Computed values

Crystal & Space group & Functional & Result \\
\hline
K$_{2}$CN$_{2}$ & P2$_{1}$ & r2SCAN & unit cell volume 193.2 Å³; number of atoms in the cell 10 \\
InCeCs$_{2}$Cl$_{6}$ & Fm$\bar{3}$m & r2SCAN & volume of the unit cell 1532 Å³; number of formula units Z 4 \\
MnMoHf & Imma & r2SCAN & unit cell volume (Z = 4) 197.5 Å³ \\
RuCoAl2 & P4/mmm & SevenNet-l3i5 (machine-learned potential) & cell volume 50.67 Å³; number of formula units Z 1 \\